Calculated properties

With r2SCAN, we obtain for tetragonal Sr-Pd-Au compound Sr5PdAu2 [I4/mcm] a partial DOS of Sr 4d states at EF per eV and Sr atom of 0.62, a partial DOS of Pd 4d states at EF per eV and Pd atom of 0.12 and a partial DOS of Au 5d states at EF per eV and Au atom of 0.043.
Calculations on SrVO3 [P-1] with r2SCAN+U (remark: without LO-TO splitting) yield a highest-frequency Γ mode without LO–TO splitting of 823 cm-1.
Calculations on tetragonal barium strontium tantalum oxide (BaSrTa2O6) [P4/mmm] (sheared by +2.4% between the [001] and [110] axes) with vdW-DF2 yield a density of electronic states g(E) within roughly 0.2 eV on either side of the Fermi level of 0.282 states/eV per atom, a strain energy of 1.548 meV/atom and a τ_shear of 1.460 GPa.
With r2SCAN+rVV10, we obtain for a (11-20)-oriented surface of hexagonal actinium chloride (AcCl3) [P63/m] (top layer Cl, then Cl) a surface energy of 0.35 J/m².
With r2SCAN+rVV10, we obtain for In2SnSe5 [P1] a Pugh ratio (K/G) of 1.77, a longitudinal acoustic velocity of 2.60 km s⁻¹, a shear wave velocity of 1.48 km s⁻¹, an average acoustic velocity of 1.64 km s⁻¹, a Debye temperature θD of 154 K and a lower limit of lattice thermal conductivity of 0.31 W/(m·K).
With PBEsol, we obtain for K2NaGeOF5 [I4mm] (+1.5% biaxial strain in the (110) plane) a hole effective mass (harmonic mean over directions) of 2.640 m_0, a strain energy of 1.043 meV/atom and an average in-plane normal stress (+ tensile, − compressive) of 1.204 GPa.
With r2SCAN, we obtain for a small hole polaron in hexagonal silver hafnium fluoride (Ag2HfF6) [P-62m] a self-trapping energy of 1.34 eV, a level energy relative to the VBM (E − E_VBM) of 2.85 eV, a structural distortion energy ΔE_dist of 1.51 eV and an activation energy for hopping of 0.51 eV.
Calculations on 3R-MoSeS [R3m] (at 300 K) with r2SCAN+rVV10 yield a median vg (heat carriers, lowest-κ direction) of 1.5 km s⁻¹ and a median lifetime of heat-carrying phonons along the direction of lowest thermal conductivity of 110 ps.
With r2SCAN, we obtain for monoclinic cerium praseodymium promethium nitride (CePr3Pm2N6) [C2/m] a maximum ρλ over the transport axes of 32.7 ×10⁻¹⁶ Ω m².
Calculations on rhombohedral thallium lead magnesium oxide (Tl2PbMgO6) [R3] with r2SCAN yield a formation enthalpy of -1.26 eV/atom.
Calculations on Co2FeGeO6 [R3] (at 600 K) with r2SCAN+U yield a third-order force as a percentage of the second-order force for classical thermal displacements of 20, a percent 4-phonon contribution to τ⁻¹ of heat-carrying phonons of 7 and a wave-like tunneling share of κL in percent of 7.
Calculations on monoclinic cesium thallium tungsten sulfide (CsTlWS4) [P21/m] with HSE06 yield a calculated direct band gap of 2.87 eV, a calculated band gap including spin-orbit coupling of 2.71 eV and a calculated smallest same-k valence-to-conduction gap with SOC of 2.82 eV.
With HSE06 + spin-orbit coupling, we obtain for holes in RbSr(CO3)F [P-6m2] a thermoelectric power at 900 K and a carrier density of 1e+18 cm⁻³ of 753 μV K⁻¹, a thermoelectric power at 900 K and a carrier density of 1e+19 cm⁻³ of 554 μV K⁻¹, a thermoelectric power at 900 K and a carrier density of 1e+20 cm⁻³ of 356 μV K⁻¹ and a thermoelectric power at 900 K and a carrier density of 1e+21 cm⁻³ of 158 μV K⁻¹.
With r2SCAN+SOC, we obtain for trigonal sodium calcium lanthanum fluoride (NaCaLaF6) [P3] (under biaxial strain of -1% in the (0001) plane) a cell volume per atom of 13.1 Å³/atom.
Calculations on tetragonal Sr-Zn-Ga compound SrZn3Ga [I-4m2] with r2SCAN yield a bulk modulus B of 57 GPa.
With r2SCAN, we obtain for tetragonal Ca-Y-Cu compound CaYCu [I4mm] an imaginary part of the dielectric constant due to interband transitions at 0.5 eV of 47, an imaginary part of the dielectric constant due to interband transitions at 0.75 eV of 30, an imaginary part of the dielectric constant due to interband transitions at 1 eV of 27, an imaginary part of the dielectric constant due to interband transitions at 1.25 eV of 25, an imaginary part of the dielectric constant due to interband transitions at 1.5 eV of 18 and an imaginary part of the dielectric constant due to interband transitions at 2 eV of 11.